Computed values

1. Cs3AgMn2Cl9 (space group P-3m1): r2SCAN Curie temperature 324 K, mean field temperature 413 K, Curie Weiss temperature 413 K, magnon bandwidth 71 meV